Computed values

crystal; functional; W_sep [J m-2]; shortest interatomic distance across the interface [Å]; contact potential [eV]
hexagonal V2GaC (0001)/cubic Au (111) interface; r2SCAN+rVV10; 4.44; 2.75; -0.393